Computed values

## Hf2ON2 [P1], C_N center, site 1a: 0.98 0.2 0.92
r2SCAN with HSE06 band edges results
zero-phonon line (ZPL) for electron capture at q = 0: 1.91 eV
structural relaxation energy after a defect of charge 0 captures an electron: 0.70 eV
mean phonon energy ħω for electron capture at q = 0: 54 meV
lower limit of the Huang-Rhys parameter for electron capture at q = 0: 13.1
classical electron capture barrier for charge state 0: 0.52 eV
vertical emission energy for radiative electron capture by the 0 state: 1.21 eV

## C12H18 [R-3]
r2SCAN+rVV10 results
effective mass of holes in the a–b plane: 1.5 m0
m_h* (∥ c): 1.8 m0

## AgAlCr4Se8 [F-43m]
r2SCAN and HSE06 results
static dielectric constant: 11.2

## Zr2TiMo9 [Immm]
DFT (PBEsol) results
lowest q = 0 optical phonon frequency ν_opt (minus sign if imaginary): 150.6 cm⁻¹

## Mg2AsN3 [Cmc21], N vacancy, site 8b at 0.15 0.19 0.41
r2SCAN with HSE06 band edges results
remark: further charges may be stable
double donor level (+/2+) above E_v: 0.12 eV
double donor level (+/2+) below E_c: 3.98 eV

## potassium tetrafluoromanganate(III) [P21/c]
r2SCAN+U results
remark: without LO-TO splitting
ω_max(Γ): 637 cm⁻¹

## LaNi3Pt2 [Cmmm]
DFT (r2SCAN) results
magnetisation μ_0M: 0.20 T
spin polarization at E_F: -49 %

## Lu2CoMnO6 [P21/c]
r2SCAN+U, averaged at 300 K results
avg. m_h*: 4.63 m0